First-principles data

TaPd₉In₂ (space group I4/mmm) | MACE-MPA-0 (machine-learned potential) | unit cell volume (48 atoms): 778.7 Å³